DFT results

r²SCAN gives orthorhombic Ba-Au-Ga compound BaAuGa3 (space group No. 63) a volume of 22 Å3/atom.
r²SCAN+rVV10 gives K3Sr2PaTe6 (space group C2/m) a mean energy of the filled tellurium 5s states measured from the valence band edge of -9.45 eV, a 5p-projected electron count per Te site in the occupied bands of 4.9 and a mean energy of the filled tellurium 5p states measured from the valence band edge of -1.01 eV.